SnPtMg2 [P6_3/mmc]
functional: r2SCAN
elastic shear modulus: 41.3 GPa
Young's modulus of elasticity: 108 GPa
Poisson's ratio: 0.31
density ρ: 7.72 g cm⁻³
bulk modulus −V(∂P/∂V): 91.7 GPa
universal anisotropy index A^U: 1.0

CoSbTe [P2_13]
functional: r2SCAN
elastic shear modulus: 79 GPa
Young's modulus of elasticity: 188 GPa

AlZrRh2 [I4/mmm]
functional: r2SCAN
elastic shear modulus: 76.3 GPa
Young's modulus of elasticity: 203 GPa
Poisson's ratio: 0.33
density ρ: 8.64 g cm⁻³
bulk modulus −V(∂P/∂V): 196 GPa
universal anisotropy index A^U: 0.73

BaTeSe2 [P-42_1m]
functional: r²SCAN+rVV10
elastic shear modulus: 25 GPa
Young's modulus of elasticity: 61 GPa

C7H7N3O2S [P-1]
functional: r²SCAN+rVV10
elastic shear modulus: 4.8 GPa
Young's modulus of elasticity: 13.0 GPa
Poisson's ratio: 0.35
density ρ: 1.61 g cm⁻³
bulk modulus −V(∂P/∂V): 11.8 GPa
universal anisotropy index A^U: 6.7

AlTlMgGeAs4 [I-4]
functional: r²SCAN+rVV10
elastic shear modulus: 31 GPa
Young's modulus of elasticity: 79 GPa

HgCaGe [Pnma]
functional: r²SCAN+rVV10
elastic shear modulus: 30 GPa
Young's modulus of elasticity: 77 GPa

SnGeSe2 [Pmn21]
functional: r²SCAN+rVV10
elastic shear modulus: 20.1 GPa
Young's modulus of elasticity: 49.3 GPa
Poisson's ratio: 0.23
density ρ: 5.72 g cm⁻³
bulk modulus −V(∂P/∂V): 28.0 GPa
universal anisotropy index A^U: 1.5

CoNi3H8 [Pm-3m]
functional: r2SCAN
elastic shear modulus: 49 GPa
Young's modulus of elasticity: 134 GPa

Sr2BN2I [P21/m]
functional: r2SCAN
elastic shear modulus: 15.2 GPa
Young's modulus of elasticity: 40.0 GPa
Poisson's ratio: 0.32
density ρ: 3.91 g cm⁻³
bulk modulus −V(∂P/∂V): 35.8 GPa
universal anisotropy index A^U: 0.40
experiment: Sr2BN2I (monoclinic): density = 3.936 g/cm³ (calculated from X-ray cell)

La3P2Se [P-3m1]
functional: r²SCAN+rVV10
elastic shear modulus: 45.1 GPa
Young's modulus of elasticity: 113 GPa
Poisson's ratio: 0.25
density ρ: 5.55 g cm⁻³
bulk modulus −V(∂P/∂V): 77.0 GPa
universal anisotropy index A^U: 1.0

Mo3WNb [C2/m]
functional: r2SCAN
elastic shear modulus: 117 GPa
Young's modulus of elasticity: 306 GPa
Poisson's ratio: 0.30
density ρ: 11.6 g cm⁻³
bulk modulus −V(∂P/∂V): 261 GPa
universal anisotropy index A^U: 0.26